1. ordered Sr0.5Ca0.5Cu (Fm-3m, cubic): HSE06 lowest optical phonon frequency at Γ (imaginary shown as negative) 58.67 1/cm
2. LiCa5Zn5Sn (Imm2, orthorhombic): r²SCAN mean density of states in a window of roughly ±0.4 eV centred on EF 0.505 states/eV per atom, highest phonon frequency at q = 0 for the cell used in the calculation 277.5 1/cm
3. Mg14MnVO16 (P4/mmm, tetragonal): r²SCAN+U effective hole mass along the crystallographic c axis 33 m_0
4. mackinawite (FeS) (P4/nmm): r²SCAN+rVV10 me* (DOS) 2.7 m_0, 300 K effective density of conduction-band states NC 1.1e+20 cm⁻³, energy separation to the next conduction band of the same spin 0.29 eV, mh* 1.8 m_0, valence band DOS mass 3.4 m_0, effective density of states for holes at T = 300 K 1.5e+20 cm⁻³
5. K2LiInP2 (Cmce, orthorhombic): r²SCAN occupied P 3p band center relative to the valence band maximum -1.51 eV
6. Sc4CoCu2Al (R-3m, rhombohedral): r²SCAN magnetic moment on the cobalt atom 1.21 μ_B, magnetic moment on the copper atom -0.03 μ_B
7. MgAg7Ga2Sn2 (Cmmm, orthorhombic): r²SCAN Im ε_inter at ħω = 3 eV 7.8, Im ε_inter at ħω = 5 eV 3.7
8. BaCuTe2O7 (Ama2, orthorhombic), (010) surface plane, terminated by half a layer of O over O: r²SCAN filled surface-state level above Ev 0.20 eV, half the trace of the surface stress tensor (tensile positive) 0.2 N/m
9. Na2LaSbSe4 (P2/m, monoclinic): HSE06 calculated E_gap 1.57 eV
10. ordered In2Se0.5S2.5 (Pmmn, orthorhombic): HSE06 calculated direct band gap 1.26 eV
11. KNi2Se3 (R-3m): r²SCAN shifted to the HSE06 gap calculated onset–gap separation (E_onset − E_gap) 0.05 eV, direct absorption onset at α = 10 μm⁻¹ 1.48 eV, α at 589 nm (direct transitions only) 36 per μm, ideal solar cell efficiency η (thickness L = 0.5 μm, direct absorption) 30.0 %
12. KSc3O5 (P21/m, monoclinic): r²SCAN+rVV10 average volume per atom 13.6 Å^3/atom
13. Cs2TiTeSe2 (Cmcm, orthorhombic): r²SCAN+rVV10 principal component of the electric field gradient at the cesium site 5.85 ×10²¹ V/m², EFG asymmetry parameter η at the Cs site 0.79, absolute value of the nuclear quadrupole coupling constant of cesium 0.485 MHz, highest NQR transition frequency for Cs 0.097 MHz, principal component of the electric field gradient at the titanium site 2.54 ×10²¹ V/m², EFG asymmetry parameter η at the Ti site 0.57
14. GeSb2Te4 (R3m), -1% biaxial strain in the (0001) plane: r²SCAN+rVV10 lowest optical phonon frequency at Γ (imaginary shown as negative) 35.81 1/cm
15. PtPd2Cu6 (C2/m, monoclinic): MACE-MPA-0 (machine-learned potential) bulk modulus 150 GPa
16. Tl3SeF (P21/m): r²SCAN+rVV10 energy above the convex hull 52 meV/atom, cohesive energy Ec 3.09 eV per atom, D_calc 8.63 g/cc, heat of formation with spin-orbit effects included -0.884 eV per atom
17. zinc-blende indium phosphide, Be-on-In substitution adjacent to a Sn-on-In substitution (BeIn–SnIn): r²SCAN complex binding energy (energy cost of separating the pair) for (Be_In–Sn_In)^{0} formed from Be_In^{-1} + Sn_In^{+1} 0.28 eV
18. BiI2Br (C2/m, monoclinic): r²SCAN+rVV10 (remark: without LO-TO splitting) top zone-centre optical mode 151 1/cm
19. non-crystalline 97.4ZrO2·2.6Lu2O3: r²SCAN+rVV10 (remark: a learned potential made the glass) material density 5.595 g/cc, elastic modulus (E) 127.907 GPa, mean cation coordination number 6.468, average bond distance 2.140 angstrom, per-atom formation energy -3.660 eV per atom
20. PrGdCl3 (C2/m, monoclinic): r²SCAN+rVV10 (remark: 4f levels left out) calculated direct band gap 0.93 eV
21. PbAt4O12 (P-1, triclinic): r²SCAN E_f -0.40 eV per atom
22. NaPTeO5 (P-1, triclinic): r²SCAN bulk modulus 40 GPa
23. CdAs2 (I4122), -0.8% uniaxial strain along [110]: r²SCAN energy relative to the unstrained structure 0.436 meV/atom, stress along the uniaxial loading direction (positive for tension) -0.552 GPa
24. Hf2OS3 (P21/m, monoclinic), carriers: electrons: HSE06 with spin-orbit coupling where it matters, at 300 K electron density-of-states effective mass (HSE06) 3.35 m_0